Calculated properties

| Formula | Symmetry | Method | Result |
|---|---|---|---|
| Ta2ZrV2N5 | P3m1 | hybrid DFT (HSE06) | unit cell volume 100.4 Å³; number of formula units Z 1 |
| ordered HfIn0.5Ga0.5 | P4/mmm | DFT (r2SCAN) | unit cell volume (4 atoms) 78.72 Å³ |
| Fe2PtAu3Ir2 | Pmmm | DFT (r2SCAN) | cell volume 122.1 Å³; number of atoms in the cell 8; volume per atom 15.26 Å³ |
| SrSn2As2 | P-3m1 | DFT (r2SCAN) | unit cell volume (Z = 1) 149.7 Å³ |
| Cd4SSe2Te | P4mm | DFT-PBEsol | unit cell volume 185.1 Å³; number of formula units Z 1 |
| GeSi2O6 | C2 | MACE-MPA-0+D3(BJ) (machine-learned potential) | cell volume (Z = 2) 233.7 Å³ |
| FrInSe2 | R-3m | DFT-PBEsol | unit cell volume (hexagonal axes) 365.8 Å³; number of formula units Z 3 |
| NbRh | P4/mmm | PET-OMat-S (machine-learned potential) | unit cell volume 32.02 Å³; number of atoms in the cell 2 |